DFT results

When the cubic Gd2O3(110)/cubic RbCaF3(110) interface is calculated with r²SCAN+rVV10, the W_sep is 1.06 J/m^2, the minimum atom–atom distance between film and substrate is 2.23 Å and the dipole-induced potential shift at the interface is -0.91 eV.
When the cubic BaTe(100)/rhombohedral RbDyO2(0001) interface is calculated with r²SCAN+rVV10, the W_sep is 0.157 J/m^2, the minimum atom–atom distance between film and substrate is 3.80 Å and the dipole-induced potential shift at the interface is 0.987 eV.
When the cubic CeO2(111)/orthorhombic Cu2MgSiSe4(010) interface is calculated with r²SCAN+rVV10, the W_sep is 0.73 J/m^2, the minimum atom–atom distance between film and substrate is 1.94 Å and the dipole-induced potential shift at the interface is -0.36 eV.
When the tetragonal In(110)/hexagonal YSi2(11-20) interface, coincidence cell 3 is calculated with r²SCAN+rVV10, the W_sep is 1.08 J/m^2, the minimum atom–atom distance between film and substrate is 2.79 Å and the contact potential difference V_CPD is 0.398 eV.
We ran r²SCAN+rVV10 on P63/mmc BN(0001) on P-3m1 CaMg2N2(0001) and found that its W_sep is 0.477 J/m^2, its minimum atom–atom distance between film and substrate is 1.51 Å and its dipole-induced potential shift at the interface is 0.477 eV.
When the monoclinic As2Te3(001)/trigonal BaMg2Bi2(10-11) interface is calculated with r²SCAN+rVV10, the W_sep is 0.50 J/m^2 and the minimum atom–atom distance between film and substrate is 2.90 Å.
We ran r²SCAN+rVV10 on the monoclinic NiWO4(010)/rhombohedral NiTiO3(0001) interface and found that its W_sep is 0.91 J/m^2, its minimum atom–atom distance between film and substrate is 2.00 Å and its dipole-induced potential shift at the interface is 0.19 eV.
We ran r²SCAN+rVV10 on the cubic Cs(111)/orthorhombic SrZnO2(001) interface (remark: this method failed a lab check: work of separation) and found that its W_sep is 0.66 J/m^2.
We ran r²SCAN+rVV10 on the tetragonal AlInP2(001) [zincblende (100)]/orthorhombic Bi2O2S(110) interface and found that its W_sep is 0.613 J/m^2, its minimum atom–atom distance between film and substrate is 2.14 Å and its dipole-induced potential shift at the interface is 0.700 eV.
When P63/mmc Ti2AlC(0001) on Fm-3m RbCl(110) is calculated with r²SCAN+rVV10 (remark: this method failed a lab check: work of separation), the W_sep is 0.86 J/m^2.
We ran r²SCAN+rVV10 on the tetragonal BaHCl(001)/cubic GaAs(110) interface and found that its W_sep is 0.197 J/m^2, its minimum atom–atom distance between film and substrate is 3.34 Å and its dipole-induced potential shift at the interface is 0.00417 eV.
We ran r²SCAN+rVV10 on CuPd(110) on Si2N2O(010) (sinoite structure) (remark: this method failed its lab check) and found that its W_sep is 2.08 J/m^2, its work of adhesion (lesser of the work of separation and twice the metal surface energy) is 2.08 J/m^2 and its wetting angle is 86 deg.